Computed values

formula & symmetry & method & result \\
\hline
Ag2 Cl6 Na1 Tl1 & R3 & r2SCAN+rVV10 & shortest Tl–Cl bond length 2.60 angstrom; shortest Ag–Cl bond length 2.63 angstrom; shortest Na–Cl bond length 2.71 angstrom \\
Ac2 H8 Sr1 & Immm & r2SCAN & nearest-neighbour spacing d(H–H) 2.42 angstrom; shortest Sr–H bond length 2.44 angstrom; shortest Ac–H bond length 2.50 angstrom \\
Mn2Pd3Pt3 & Pmmm & r2SCAN & shortest Mn–Pd bond length 2.75 angstrom; shortest Pd–Pt bond length 2.76 angstrom; nearest-neighbour spacing d(Pt–Pt) 2.76 angstrom \\
Al2 La6 O1 & Fm-3m & r2SCAN & shortest La–O bond length 2.51 angstrom; shortest La–Al bond length 3.57 angstrom \\
C$_{18}$H$_{18}$Br$_{2}$N$_{2}$O$_{2}$ & P-1 & r2SCAN+rVV10 & shortest H–N bond length 1.02 angstrom; shortest C–H bond length 1.08 angstrom; shortest C–O bond length 1.23 angstrom; nearest-neighbour spacing d(C–C) 1.39 angstrom; shortest C–Br bond length 1.90 angstrom \\
NaLi2ScBr6 & C2 & r2SCAN+rVV10 & shortest Sc–Br bond length 2.65 angstrom; shortest Li–Br bond length 2.72 angstrom; shortest Na–Br bond length 2.89 angstrom \\
Hf1 S1 Te1 & C2/m & r2SCAN+rVV10 & shortest Hf–S bond length 2.54 angstrom; shortest Hf–Te bond length 2.87 angstrom \\
NaMgPSO$_{3}$·9H$_{2}$O & P2$_{1}$ & r2SCAN+rVV10 & shortest H–O bond length 0.97 angstrom; shortest P–O bond length 1.53 angstrom; shortest Mg–O bond length 2.01 angstrom; shortest P–S bond length 2.06 angstrom; shortest Na–O bond length 2.30 angstrom \\
B1 Cr1 Mn1 & C2/c & r2SCAN & nearest-neighbour spacing d(B–B) 1.89 angstrom; shortest Cr–B bond length 2.18 angstrom; shortest Mn–B bond length 2.18 angstrom \\
Ca2P2O7 & C2/m & r2SCAN & shortest P–O bond length 1.52 angstrom; shortest Ca–O bond length 2.32 angstrom \\
Sr2Rh3AuSn4 & P-4m2 & r2SCAN & shortest Rh–Sn bond length 2.60 angstrom; shortest Au–Sn bond length 2.71 angstrom; shortest Sr–Rh bond length 3.48 angstrom \\
tetragonal dysprosium niobate & - & r2SCAN & shortest Nb–O bond length 1.87 angstrom; shortest Dy–O bond length 2.33 angstrom \\
As2 Cs4 Pt1 & R-3m & r2SCAN+rVV10 & shortest Pt–As bond length 2.35 angstrom; shortest Cs–As bond length 3.64 angstrom; shortest Cs–Pt bond length 3.65 angstrom \\
cubic SrZrO3 & Pm-3m & r2SCAN & shortest Zr–O bond length 2.07 angstrom; shortest Sr–O bond length 2.93 angstrom \\
LaInOSe2 & Aem2 & r2SCAN & shortest La–O bond length 2.40 angstrom; shortest In–Se bond length 2.51 angstrom \\
Ca1 Ge2 Mg1 Rh2 & P4mm & r2SCAN & shortest Rh–Ge bond length 2.48 angstrom; shortest Mg–Rh bond length 2.86 angstrom; shortest Ca–Ge bond length 2.97 angstrom \\
Ca2Mg5As3N2 & I4/mmm & r2SCAN & shortest Mg–N bond length 2.08 angstrom; shortest Ca–N bond length 2.50 angstrom; shortest Mg–As bond length 2.90 angstrom \\
C$_{12}$H$_{14}$Cl$_{2}$N$_{4}$Pd$_{2}$ & P2$_{1}$/c & r2SCAN+rVV10 & shortest H–Cl bond length 2.31 angstrom \\
Co5 In6 & Immm & r2SCAN & shortest Co–In bond length 2.67 angstrom \\
GaNb4Se4S4 & F-43m & r2SCAN & shortest Ga–S bond length 2.34 angstrom; shortest Nb–Se bond length 2.52 angstrom \\
Cl11 Hg5 Tl1 & C2/m & r2SCAN+rVV10 & shortest Hg–Cl bond length 2.32 angstrom; shortest Tl–Cl bond length 3.21 angstrom \\
Br6 Gd1 Na3 & P2$_{1}$/c & r2SCAN+rVV10 & shortest Gd–Br bond length 2.80 angstrom; shortest Na–Br bond length 2.85 angstrom \\
N2 Sr6 Te3 & I4/mmm & r2SCAN+rVV10 & shortest Sr–N bond length 2.34 angstrom; shortest Sr–Te bond length 3.38 angstrom \\
Ca2Rh5ZnSi2 & P4/mbm & r2SCAN & shortest Rh–Si bond length 2.35 angstrom; shortest Rh–Zn bond length 2.69 angstrom; shortest Ca–Si bond length 2.80 angstrom \\